CeGa5Pd [P4/mmm] by r²SCAN → heat of formation -0.55 eV/atom
YSc2In9 [P4/mmm] by r²SCAN → heat of formation -0.44 eV/atom